crystal & space group & case & method & remark & result \\
\hline
Ti3Ru & Cmcm & - & optB88-vdW & - & calculated energy band gap 0.0 eV \\
Ti2Co3Ni & R-3m & - & DFT-r2SCAN & - & λ at the reflectance dip 460 nm; reflectance at the dip 56 % \\
Li2Ge2Se3 & C2/m & - & DFT-PBEsol & - & median of the optical transition energies 2.708 eV \\
Pt12AgSn3 & P4/mmm & - & DFT-r2SCAN & - & perceptual lightness L* 83; a* value 0.00; b* 2; CIELAB chroma C* 2 \\
BaW2P2 & I4/mmm & - & DFT-r2SCAN & - & Ba 5p electron count per atom (filled states) 6.0; E_F-referenced center of mass of the occupied Ba 5p partial DOS -14.32 eV; W 5d electron count per atom (filled states) 5.1; E_F-referenced center of mass of the occupied W 5d partial DOS -3.29 eV; P 3p electron count per atom (filled states) 4.0; E_F-referenced center of mass of the occupied P 3p partial DOS -4.26 eV \\
PdAuZn & Cm & biaxial ε_∥ = -1.5%, (001) plane & PET-OMat-S (machine-learned potential) & without LO-TO splitting & highest Γ-point phonon frequency 185 1/cm \\
LaAuTe2 & Pbcm & at 300 K & r2SCAN+rVV10 & - & a-axis κ_ph within one 100 nm crystallite 0.55 W/mK; lattice contribution to the thermal conductivity along b within one grain of size 100 nm 1.1 W/mK; single-grain lattice thermal conductivity κ_l (c axis, 100 nm grain) 1.2 W/mK \\
SrIrGa3 & Cmcm & - & DFT-r2SCAN & - & N(E_F) including spin-orbit coupling 0.41 per eV per atom \\
SnHgSe2 & - & sheet, two layers, parallel, Se over Se & HISS & - & calculated direct band gap 0.292 eV \\
PdZnIn & I4/mmm & - & DFT-r2SCAN & metallic, and in good metals electrons carry most of the heat & bulk/shear modulus ratio 3.68; v_l 3.84 km/s; speed of sound (transverse waves) 1.72 km/s; mean acoustic wave velocity 1.94 km/s; Θ_D 222 K; minimum lattice thermal conductivity κ_min 0.60 W/mK \\
Cu3Co3S8 & R-3m & - & DFT-r2SCAN & - & small-sphere absorption in water over the 400–700 nm range 18 μm²/μm³; small-sphere absorption in water over the 700–1350 nm range 6.5 μm²/μm³ \\
Ti2VC2 & Cmcm & - & DFT-r2SCAN & - & bulk elastic modulus 238 GPa \\
BaMn(PO4)2 & C2/m & - & r2SCAN+U & - & bulk/shear modulus ratio 1.49; v_l 6.01 km/s; speed of sound (transverse waves) 3.57 km/s; mean acoustic wave velocity 3.95 km/s; Θ_D 500 K; minimum lattice thermal conductivity κ_min 1.3 W/mK \\
Ra3MnO5 & I4/mcm & - & r2SCAN+U & - & Mn 3d electron count per atom (filled states) 4.9; barycentre of the filled part of the Mn 3d band referenced to the valence band edge E_v -4.23 eV; O 2p electron count per atom (filled states) 5.2; barycentre of the filled part of the O 2p band referenced to the valence band edge E_v -2.80 eV \\
Cs2Ni3C14Bi4 & P6/m & - & DFT-r2SCAN & the magnetic order is undecided & largest atom-resolved magnetic moment 0.66 Bohr magnetons; μ_0M_s 0.05 T; magnitude of the spin polarization at the Fermi level 9 %; energy gain of the FM state over the most stable alternative spin configuration 0.0 meV per magnetic atom \\
Ba2Co4O7Cl & P-1 & - & r2SCAN+U & - & calculated energy band gap 0.0 eV \\